Simulation summary

| Formula | Symmetry | Case | Functional | Result |
|---|---|---|---|---|
| Ag<sub>2</sub>Al<sub>2</sub>S<sub>3</sub>Te | C2, No. 5 | at T = 300 K | r²SCAN | κ<sub>ph</sub> ∥ a 0.80 W/mK; κ<sub>L</sub>,b 0.73 W/mK; lattice thermal conductivity along [001] 0.81 W/mK |
| Ti3O3N2 | Cmcm | at 600 K | r²SCAN | κ<sub>lat</sub> 5.0 W/mK; κ<sub>L</sub> (isotopically pure) 5.0 W/mK; lattice thermal conductivity at a grain size of 100 nm 3.9 W/mK; lattice heat diffusivity 1.5 mm²/s; volumetric heat capacity at constant volume 3.30 MJ/(m³ K); heat-capacity-weighted anharmonic phonon linewidth as a percentage of frequency 6.6 |
| K6MnS4 | P63mc | at 300 K | r²SCAN+rVV10 | κ<sub>lat</sub> 1.4 W/mK; κ<sub>L</sub> (isotopically pure) 1.4 W/mK; lattice thermal conductivity at a grain size of 100 nm 1.1 W/mK; lattice heat diffusivity 1.0 mm²/s; volumetric heat capacity at constant volume 1.37 MJ/(m³ K); heat-capacity-weighted anharmonic phonon linewidth as a percentage of frequency 3.1 |
| O<sub>6</sub>Sr<sub>2</sub>TaTm | P2<sub>1</sub>/c, No. 14 | at T = 300 K | r²SCAN | κ<sub>ph</sub> ∥ a 3.4 W/mK; κ<sub>L</sub>,b 3.4 W/mK; lattice thermal conductivity along [001] 3.5 W/mK |